Calculated properties

Crystal & Space group & Theory & Cell volume V (4 atoms) [Å³] & Volume per atom [Å³] \\
\hline
NbSi & Cmmm & DFT (PBEsol) & 61.73 & 15.43 \\